| Formula | Symmetry | Method | net spin moment [μB/atom] |
|---|---|---|---|
| Hf2Zr3In3 | Immm | r2SCAN | 0.00 |